DFT results

r²SCAN gives Fr2RaZn3F12 in No. 166 a transport spin polarization P_t of -100 %.

r²SCAN predicts that LuU4O4S5 in No. 139 has a transport spin polarization P_t of 50 %.